Crystal; Space group; Method; Result
BeCaSSe; #156; r²SCAN; "unit-cell volume 93.50 Å³; number of formula units Z 1"
ThFe4Si; P3m1; r²SCAN; "unit-cell volume 92.28 Å³; number of formula units Z 1"
Ca2La2NiTi2N6; #139; r²SCAN; "unit-cell volume 385.6 Å³; number of atoms in the cell 26"
NbAl; #187; LAK; "unit-cell volume 35.44 Å³; number of atoms in the cell 2"